Calculated properties

Compound & Symmetry & Functional & States at Fermi level with spin-orbit coupling [per eV per atom] \\
\hline
Y8SiAs3Te4 & R-3m & r2SCAN+rVV10 & 0.34 \\